- Na5Cl4Br (C2/m): HSE06 hybrid DFT unit cell volume 468.8 Å³, number of atoms in the cell 20
- ordered SnS1.5Se0.5 (P3m1, no. 156): rev-vdW-DF2 unit cell volume 286.2 Å³, number of atoms in the cell 12, volume per atom 23.85 Å³
- hydroxyl topaz (Al2SiO4(OH)2) (Pnma, no. 62): DFT-LDA unit cell volume (Z = 4) 347.2 Å³, volume per atom 7.890 Å³
- RbAgCuF6 (C2/c, no. 15): r2SCAN+rVV10 unit cell volume 533.2 Å³, number of atoms in the cell 36
- NaCd2GaSe2S2 (Fmm2): DFT (PBEsol) unit cell volume (Z = 4) 813.5 Å³
- LiMn2F6 (P321, no. 150): r2SCAN+U unit cell volume (27 atoms) 305.6 Å³
- GaAl3PSb3 (Pm): DFT-LDA unit cell volume (8 atoms) 207.4 Å³
- TaRu2 (P6_3/mmc, no. 194): r2SCAN meta-GGA unit cell volume (Z = 2) 89.86 Å³
- SnGe (P6_3mc, no. 186): PW91 unit cell volume 121.7 Å³, number of formula units Z 2
- ordered InP0.25Sb0.75 (I222, no. 23): PET-OMat-S (machine-learned potential) unit cell volume 424.5 Å³, number of atoms in the cell 16
- Ir4Pd (C2/m, no. 12): DFT (PBE) unit cell volume 146.3 Å³, number of formula units Z 2
- IrAuZn (P4/nmm, no. 129): r2SCAN meta-GGA unit cell volume (6 atoms) 90.66 Å³, volume per atom 15.11 Å³
- triclinic CuWO4: HSE06 hybrid DFT (remark: not the ground state) unit cell volume 136.7 Å³, number of atoms in the cell 12
- LiCaLaN2 (P3m1, no. 156): r2SCAN+rVV10 unit cell volume (5 atoms) 78.75 Å³, volume per atom 15.75 Å³
- Ti2VN3 (I4/mmm, no. 139): r2SCAN meta-GGA unit cell volume 111.1 Å³, number of atoms in the cell 12
- WN (P6_3mc, no. 186): DFT (PBEsol) unit cell volume (Z = 2) 46.19 Å³